Formula	Symmetry	Case	Theory	Remark	Result
Sc3GaC	#221	-	first-order quasi-harmonic phonons in HSE06 (with r2SCAN's k-mesh correction)	-	mean atomic volume at 300 K from the HSE06 hybrid functional with lattice vibrations included 17.99 Å^3/atom; proportion of the positive thermal expansion contribution cancelled by negative-Grüneisen phonons at 300 K in HSE06 0.00 %
TiNiAu2	#59	-	r²SCAN	metallic, and in good metals electrons carry most of the heat	Pugh's ductility index (B/G) 3.23; longitudinal speed of sound 4.24 km s⁻¹; transverse wave speed cT 1.98 km s⁻¹; mean sound velocity vm 2.23 km s⁻¹; Debye temp. 269 K; κph,min 0.75 W/mK
Ba3SrY2Sb2O12	#146	-	HSE	-	calculated VBM–CBM gap 5.72 eV
Sc12Cu6Ag	#204	-	r²SCAN	-	modulus of elasticity in shear 29.4 GPa; E-modulus 78.2 GPa; Poisson's ratio 0.33; theoretical density 4.55 g/cm^3; bulk modulus 76.4 GPa; universal elastic anisotropy index 0.00
MgAl2TiO6	R3	Nb on Ti's site	r2SCAN with HSE06 band edges	further charges may be stable	0–0 transition energy for hole capture starting from charge state 0 4.27 eV
C14H16N2O8Zn	#2	n-type conduction	HSE06 + spin-orbit coupling	-	Seebeck coefficient α for a doping density of 1e+18/cm³ at 900 K -703 uV/K; Seebeck coefficient α for a doping density of 1e+19/cm³ at 900 K -505 uV/K; Seebeck coefficient α for a doping density of 1e+20/cm³ at 900 K -306 uV/K; Seebeck coefficient α for a doping density of 1e+21/cm³ at 900 K -103 uV/K
NaAgTa2N4	P1	at 2 GPa	GGA-PBEsol	-	volume per atom 14.6 Å^3/atom
Mg7Cd	P-6m2	-	r²SCAN	-	compression modulus 42 GPa
CoNiGa2	Pm	-	r²SCAN	-	R at 589 nm 41.88 %; refractive index at a wavelength of 589 nm 2.729; imaginary refractive index (589 nm) 2.209; refractive index at a wavelength of 193 nm 1.668; imaginary refractive index (193 nm) 2.752
Ag2BeSiTe4	I-4	-	r²SCAN	-	NLO coefficient d_powder 78.5 pm/V; largest nonlinear optical coefficient d with fundamental and second harmonic polarised in the same direction 107 pm/V; Miller's ratio 0.149 pm/V
PdCuSn4	#123	on the lattice of PdAgSn4	r²SCAN	-	mean nearest-neighbour (NN) spacing 2.859 angstrom; mean distance between the copper site and the 8 closest atoms 2.857 angstrom
KScCrBr6	#15	-	r2SCAN+U+rVV10	-	Cr atomic magnetic moment μ(Cr) 3.57 Bohr magnetons
BaLaCuS3	Cmcm	-	r2SCAN+rVV10	-	E_hull 19 meV atom⁻¹; cohesive energy 5.30 eV atom⁻¹; theoretical density 4.87 g/cm^3
SnS2	#122	-	GLLB-SC	-	me* 0.42 m_0
Sr2Cu(OH)6	#14	-	r2SCAN+U	-	maximum integrated spin magnetization within an atomic sphere 0.71 Bohr magnetons; average spin splitting within 1 eV below the valence band maximum 0.019 eV; average spin splitting in the lowest 1 eV of unoccupied states 0.002 eV
CuGe2Sb3	#44	-	GGA-PBEsol	-	elastic Debye temperature θD 228.7 K
Li2MnPaSe4	#119	-	r²SCAN	-	volume per atom 22.4 Å^3/atom
RbHCl2	#166	-	HSE	-	calculated lowest direct bandgap 6.55 eV; calculated fundamental gap including spin–orbit effects 6.54 eV
orthorhombic MnP	#62	-	r²SCAN	-	Mn-site Vzz 3.41 ×10²¹ V/m²; EFG asymmetry (Mn) 0.56; magnitude of CQ(Mn) 27.2 MHz; highest Mn NQR frequency 7.74 MHz; P-site Vzz -4.31 ×10²¹ V/m²; EFG asymmetry (P) 0.85
RbAcSn2Cl8	#2	-	r2SCAN+rVV10	-	average Bader volume of Rb 27.1 Å³; average Bader volume of Ac 24.5 Å³; average Bader volume of Sn 24.4 Å³; average Bader volume of Cl 29.7 Å³
Na2ThCl6	#162	-	r2SCAN+D3(BJ)-ATM	-	relative permittivity εr (electronic contribution, averaged over directions) 2.619; directionally averaged long-wavelength refractive index 1.618; birefringence (ne − no) -0.055
MgZnTeSe	R3m	F on Te's site	HSE	-	charge-state transition level (-1/+1) referenced to the VBM 1.66 eV; charge-state transition level (-1/+1) under the CBM 0.88 eV
ZnFeGaO4	#74	at 300 K	r2SCAN+U	-	50% thermal conductivity accumulation frequency at 100 nm grain size 93 cm⁻¹; 90% thermal conductivity accumulation frequency at 100 nm grain size 249 cm⁻¹
Na2TlFeF6	#146	-	r2SCAN+U	-	average Bader volume of Na 8.3 Å³; average Bader volume of Tl 29.2 Å³; average Bader volume of Fe 7.4 Å³; average Bader volume of F 16.1 Å³